According to r2SCAN, Tl₂Pb₂OsO₆ (C2/m) has a plasma frequency ω_p of 1.32 eV, an rms electron group velocity at E_F of 2.61 ×10⁵ m/s, a ρλ of 78.3 ×10⁻¹⁶ Ω m², a minimum plasma frequency of 0.98 eV, a ħω_p (max) of 1.69 eV and a resistivity–mean free path product along the best axis of 50.6 ×10⁻¹⁶ Ω m². According to r2SCAN, LaVO2(IO3)4·H2O (P21) has a formation energy relative to the convex hull of 0.0 meV per atom, a cohesion energy of 3.80 eV atom⁻¹, a density of 4.82 g cm⁻³ and a heat of formation with spin-orbit effects included of -1.142 eV atom⁻¹. According to r2SCAN, Ba₂CaTe₃ (P3̄m1) has an effective mass of electrons of 0.38 m_0. At the GAM level, SrIrAs (P6₃/mmc) shows a compression modulus of 71 GPa. According to r2SCAN, LaRu2Al10 (Cmcm) has a reflectivity at 450 nm of 58 %, a reflectivity at 550 nm of 59 %, a reflectivity at 633 nm of 60 % and a reflectivity at 650 nm of 59 %. At the r2SCAN level, Sc₆PdSn₂ (P6̄2m) shows a mean atoms-in-molecules (AIM) charge on Sc of 1.31 e, a mean atoms-in-molecules (AIM) charge on Pd of -3.23 e and a mean atoms-in-molecules (AIM) charge on Sn of -2.31 e. According to TM, PdSn (P2₁3) has a theoretical band gap of 0.00 eV. In experiments on PdSn (B31, Pnma), the band gap is 0 eV (a metal, no gap). According to r2SCAN+rVV10, La₂O₂S(0001)/trigonal La₂O₃(0001) has an interface separation energy of 1.89 J/m2, a shortest distance across the interface of 2.45 Å and an interfacial dipole of 0.106 eV. According to HSE06, Sr₂CrMoO₆ (C2/m) has a theoretical minimum direct band gap of 1.17 eV. At the r2SCAN level, a neutral silicon vacancy (VSi) (site 2 of 4) in ordered Ge₀.₁₂₅Si₀.₈₇₅ (P2/c) (32-site supercell, μ_Si at the Si-rich limit) shows a defect formation energy of 3.88 eV. According to r2SCAN, CaLa₂Au₈ (C2/m) has a La quadrupolar coupling magnitude of 37.7 MHz and a highest-frequency La NQR line of 7.98 MHz. At the r2SCAN with HSE06 band edges level, a nitrogen-on-oxygen substitution (NO) in BaLa₂PtO₅ (P4/mbm) (on the crystallographic 8k site with (x, y, z) = (0.36, 0.86, 0.25)) shows a luminescence band width at 300 K for capture of an electron by the defect with charge 0 of 0.55 eV. According to HSE06, ordered CaHf₀.₅Ti₀.₅O₃ (I4/m) has a theoretical minimum direct band gap of 4.627 eV. According to HSE06, Cr₂(PO₄)₃ (R3̄) has a smallest principal electron effective mass of 1.9 m_0, a m_e* (heaviest direction) of 26 m_0, an electron DOS effective mass of 4.4 m_0, a N_c at 300 K of 2.4e+20 per cm³, an effective mass of holes of 5.0 m_0 and an effective mass of holes m_h along the lowest-mass direction of 3.5 m_0. According to SevenNet-0 (machine-learned potential), Ca₄Au₄BiSb₃ (P4̄3m) (using the Sr₄Au₄BiSb₃ cell parameters) has a softest optical mode frequency at q = 0 (negative if unstable) of 24.97 cm⁻¹. At the PBEsol level, SrAg₂GeS₄ (I222) shows a G_H of 18.00 GPa, a VRH Young's modulus of 48.31 GPa, a Poisson's ratio ν_H in the Hill approximation of 0.342, a longitudinal wave velocity of the polycrystalline aggregate of 3.947 km s⁻¹ and a transverse sound velocity v_t of the polycrystalline aggregate of 1.933 km s⁻¹. According to r2SCAN, V₄WMn₅ (P4/mmm) has a Fermi-level DOS projected onto V 3d orbitals (per eV per V atom) of 0.44, a Fermi-level DOS projected onto W 5d orbitals (per eV per W atom) of 0.93 and a Fermi-level DOS projected onto Mn 3d orbitals (per eV per Mn atom) of 0.43. According to r2SCAN+U, FeCr₃(PO₄)₆ (P1) has a total magnetic moment per atom of 0.24 Bohr magnetons per atom. At the r2SCAN + spin-orbit coupling level, Ba₂CaSe₃ (Fddd) shows a valence-band spin-splitting energy of 0.00 meV, a valence-band spin-splitting coefficient α of 0.00 eV Å, a spin splitting Δ_CB of 0.00 meV and a spin-splitting parameter α of the conduction band of 0.00 eV Å. At the r2SCAN level, Sc₅Ga₂Al (I4/mcm) shows a compression modulus of 74 GPa. At the r2SCAN+rVV10 level, the (0001) surface plane of NaDySe₂ (R3̄m) (half a plane of Na termination above Se) shows a surface energy per unit area of 0.61 J/m2. At the r2SCAN+rVV10 level, Rb₂ScPuS₄ (P2/m) shows a mean atoms-in-molecules (AIM) charge on Rb of 0.79 e, a mean atoms-in-molecules (AIM) charge on Sc of 1.90 e, a mean atoms-in-molecules (AIM) charge on Pu of 1.82 e and a mean atoms-in-molecules (AIM) charge on S of -1.32 e. According to r2SCAN, GaSiBO5 (C2/c) has an enthalpy of formation of -2.50 eV atom⁻¹. At the r2SCAN level, BaPd4Sn12 (Im-3) shows a V/N of 25.3 Å^3/atom.